First-principles data

copper aluminum sulfide [R-3m]
functional: LDA+U
cell volume (hexagonal axes, 12 atoms): 214.1 Å³

CuNbO3 [R3c]
functional: r²SCANh
unit-cell volume (hexagonal axes): 330.9 Å³
number of formula units Z: 6

LuHfTaO6 [Pc]
functional: DFT-PBE
cell volume V (18 atoms): 216.7 Å³

CsPaAt6 [R-3m]
functional: r²SCAN+rVV10
cell volume (hexagonal axes): 1219 Å³
number of formula units Z: 3

MoAl2 [Cmcm]
functional: DFT-r2SCAN
cell volume V (12 atoms): 180.2 Å³

La4SnSe3 [I4/mmm]
functional: PET-OMat-S (machine-learned potential)
cell volume V: 485.6 Å³
number of formula units Z: 2

Ba4N2FI [R-3m]
functional: PET-MAD-S 1.6 (machine-learned potential)
conventional cell volume (hexagonal axes, 24 atoms): 655.2 Å³
volume per atom: 27.30 Å³

silver antimonate [C2/m]
functional: DFT-r2SCAN
unit cell volume (Z = 4): 282.8 Å³
volume per atom: 14.14 Å³

LaPtN [P4/mmm]
functional: DFT-r2SCAN
unit cell volume: 54.75 Å³
number of atoms in the cell: 3

aluminum selenite [P63/m]
functional: DFT-r2SCAN
cell volume V: 370.2 Å³
number of atoms in the cell: 28

Ca2CdSe3 [Cc]
functional: r²SCAN+rVV10
unit cell volume (Z = 4): 781.7 Å³

CrB-type niobium monoboride
functional: optB86b-vdW
volume of the conventional unit cell: 91.12 Å³
number of formula units Z: 4